Computed values

BaSrTe2O6 (space group #148) by MACE-MPA-0+D3(BJ) (machine-learned potential) -> bulk modulus 41 GPa
Na4OCl2 (space group I4/mmm) by N12 -> bulk modulus 30 GPa
Hg4SSeTe2 (space group P3m1) by Stillinger-Weber (force field) -> bulk modulus 49 GPa
Li2MoO3(TeO3) (space group #14) by r2SCAN -> bulk modulus 54 GPa
ScPdPtAu (space group I-4m2) by r2SCAN -> bulk modulus 169 GPa
double perovskite LiLa2ReO6 by r2SCAN -> bulk modulus 106 GPa
K2PtH6 (space group #225) by r2SCAN -> bulk modulus 18 GPa
Ti2PtAl5 (space group Cmmm) by PBEsol -> bulk modulus 135 GPa
MgSc2Pt2 (space group Immm) by PET-OMat-S (machine-learned potential) -> bulk modulus 110 GPa
CsRb4SnP3 (space group #14) by r2SCAN+rVV10 -> bulk modulus 20 GPa
MgTi4Pt5 (space group #123) by r2SCAN -> bulk modulus 190 GPa
V2Mo2O11 (space group #166) by r2SCAN+rVV10 -> bulk modulus 67 GPa